DFT results

| Formula | Symmetry | System | Method | Remark | Result | experiment |
|---|---|---|---|---|---|---|
| BaIrZnAl₂ | P4/mmm, No. 123 | - | r2SCAN meta-GGA | - | average volume of barium atoms by Bader partitioning 27.9 Å3; average volume of iridium atoms by Bader partitioning 40.6 Å3; average volume of zinc atoms by Bader partitioning 19.0 Å3; average volume of aluminum atoms by Bader partitioning 13.2 Å3 | - |
| TiS₂ | P4₂/mnm, No. 136 | - | MS2 | doubtful: it includes the strain energy of another functional's geometry | formation energy -1.27 eV atom⁻¹ | TiS2 (hexagonal, P-3m1): formation enthalpy = -407.1 kJ/mol (298 K) |
| ordered Mg₀.₄Zn₀.₆S₀.₆Te₀.₄ | R3m, No. 160 | - | DFT (PBEsol) | - | average volume per atom 24.0 Å³ per atom | - |
| Ba₃InSe₄Br | I4/mcm, No. 140 | missing In atom, optimal growth conditions for forming the defect | r2SCAN+rVV10 with HSE06 band edges | - | defect formation energy of the +3 charge state for EF at the valence band edge -0.17 eV; defect formation energy of the +2 charge state for EF at the valence band edge 0.50 eV; defect formation energy of the +1 charge state for EF at the valence band edge 0.88 eV; defect formation energy of the 0 charge state for EF at the valence band edge 2.26 eV; defect formation energy of the -1 charge state for EF at the valence band edge 3.27 eV; defect formation energy of the -2 charge state for EF at the valence band edge 4.96 eV | - |
| Mg2B25 | P-4n2 | - | r2SCAN meta-GGA | - | average volume of magnesium atoms by Bader partitioning 4.7 Å3; average volume of boron atoms by Bader partitioning 7.9 Å3 | - |
| skutterudite Co₂Ge₃Te₃ | R-3, No. 148 | - | r2SCAN meta-GGA | - | shear modulus 69.1 GPa; elastic modulus 166 GPa; transverse contraction ratio 0.20; D_calc 7.20 g/cm^3; modulus of hydrostatic compression 91.8 GPa; universal anisotropic index 0.12 | - |
| NiAl₃ | Pmmm, No. 47 | -2.4% biaxial strain in (010), no Poisson relaxation | r2SCAN meta-GGA | - | electronic density of states near the Fermi level (within about 0.2 eV) 0.381 states/eV per atom; ⟨vF⟩ 7.493 10⁵ m/s; elastic strain energy 15.45 meV atom⁻¹; mean in-plane normal stress in the tension-positive convention -7.814 GPa | - |
| Heusler Ni₂MnAl | - | - | r2SCAN+DMFT at 600 K with a fixed double counting, paramagnetic, from the conductivity under 0.5 eV | - | effective plasma frequency ωp from the DMFT optical spectral weight below 0.5 eV 4.36 eV | - |
| BaIr₂O₆ | P-31m, No. 162 | - | r2SCAN meta-GGA | - | average volume per atom 15.1 Å³ per atom | - |
| YZrF₇ | P2₁, No. 4 | (001) facet | r2SCAN meta-GGA | - | surface energy σ 0.31 J/m2 | - |
| Zr₅GaBi₂ | Pnma, No. 62 | - | r2SCAN+rVV10 | - | average volume per atom 22.4 Å³ per atom | - |
| LaCuZn₃ | Cmcm, No. 63 | - | r2SCAN meta-GGA | - | 450 nm reflectance 61 %; 550 nm reflectance 61 %; 633 nm reflectance 65 %; 650 nm reflectance 65 % | - |
| TaMn₂Ge | Fm-3m, No. 225 | (110) facet, 8.3 Å slab | r2SCAN meta-GGA | - | surface energy σ 1.55 J/m2 | - |
| amorphous SiO₂/HfO₂ interface modified by an oxide layer of 75 at.% Al and 25 at.% Lu on a cation basis | - | - | r2SCAN meta-GGA | a learned potential made the glass | ΔVT -0.041 V; thickness increase 2.08 angstrom; energy difference ΔE per cation relative to the parent oxide crystal 0.330 eV | - |
| CuAlP₂Se₆ | R3, No. 146 | As replacing Se, site 9b, x/a = 0.03, y/b = 0.65, z/c = 0.98 | r2SCAN+rVV10 with HSE06 band edges | - | zero-phonon transition energy for hole capture by the q = -1 defect 1.19 eV; Franck-Condon shift dFC for capture of a hole by a center of charge -1 0.41 eV; mean phonon energy ħω for hole capture at q = -1 15 meV; lower bound on the electron–phonon coupling strength (Huang–Rhys S) for hole capture at defect charge -1 27.8; classical hole capture barrier (q = -1) 0.38 eV; luminescence band maximum for radiative capture of a hole by the defect with charge -1 0.78 eV | - |
| MgCdZnS₃ | P3m1, No. 156 | -3.6% (0001) biaxial strain | HSEsol | - | theoretical Eg 2.62 eV | - |
| AgAlSe2 | P-4m2 | at 300 K | r2SCAN+rVV10 | - | median phonon mean free path for heat conduction 6.2 nm; median group velocity of heat-carrying phonons 2.2 km/s; median relaxation time of heat-carrying phonons 2.6 ps | - |
| CaFeCo₈Si₄ | I4/mcm, No. 140 | - | r2SCAN meta-GGA | - | site magnetic moment (max.) 2.59 μB; magnetization 0.80 T; spin polarization ratio at the Fermi energy (absolute value) 52 %; E(lowest non-FM order) − E(FM) 12.4 meV per magnetic atom | - |
| hexagonal WSi2 | P6222 | holes | r2SCAN with spin–orbit coupling | The undoped crystal's own electrons and holes change the coefficient by 10 μV/K or more up to 10¹⁹ per cm³ at 300 K, up to 10²⁰ at 600 K and up to 10²⁰ at 900 K, and the second set's often at heavier doping and lower temperature too. Those values, of which some even have their sign reversed, hang on the gap, and on giving electrons and holes the same relaxation time. HSE06 gives these bands a gap of 0.41 eV | thermopower S with 1e+18 carriers/cm³ at 300 K 31 μV/K; thermopower S with 1e+19 carriers/cm³ at 300 K 229 μV/K; thermopower S with 1e+20 carriers/cm³ at 300 K 125 μV/K; thermopower S with 1e+21 carriers/cm³ at 300 K 45 μV/K | - |
| Ti₄AlCO₂ | P6₃/mmc, No. 194 | - | r2SCAN meta-GGA | - | titanium 3d density of states at the Fermi energy per eV per titanium atom 0.95; aluminum 3p density of states at the Fermi energy per eV per aluminum atom 0.12; carbon 2p density of states at the Fermi energy per eV per carbon atom 0.085; oxygen 2p density of states at the Fermi energy per eV per oxygen atom 0.12 | - |
| 4H-SiC | P6₃mc, No. 186 | Mg replacing Si complexed with a missing Si atom | HSE06 hybrid DFT | Mg_Si–v_Si(-4) may not be converged; Mg_Si–v_Si can rearrange into a lower defect; v_Si can rearrange into a lower defect | association energy ((Mg_Si–v_Si)⁴⁻ formed from Mg_Si²⁻ + v_Si²⁻, energy released on pairing) -1.61 eV | - |
| C₂₆H₂₆Br₂N₂Te₃ | P-1, No. 2 | - | HISS+SOC | doubtful | hole eff. mass (directional harmonic avg.) 2.439 mₑ | - |
| Y2CuB4O10 | P21/c | - | r2SCAN meta-GGA | - | 11 component of the elastic stiffness tensor in Voigt notation 338 GPa; 12 component of the elastic stiffness tensor in Voigt notation 114 GPa; 13 component of the elastic stiffness tensor in Voigt notation 120 GPa; 22 component of the elastic stiffness tensor in Voigt notation 333 GPa; 23 component of the elastic stiffness tensor in Voigt notation 128 GPa; 33 component of the elastic stiffness tensor in Voigt notation 427 GPa | - |
| C₁₆H₂₈N₁₀O₁₀Zn | P-1, No. 2 | - | r2SCAN+rVV10 shifted to the HSE06 gap | - | long-wavelength limit of the optical refractive index n∞ 1.65; high-frequency dielectric constant 2.74; 589 nm refractive index 1.68; birefringence in the long-wavelength limit 0.141; optical anisotropy Δn (589 nm) 0.152; Abbe's number 40 | - |